First-principles data

compound	symmetry	method	hole Fröhlich mass [m_e]	Frohlich mass (electron) [m_e]
ZnMoTeO6	P2_12_12, orthorhombic	r²SCAN	5.7	2.0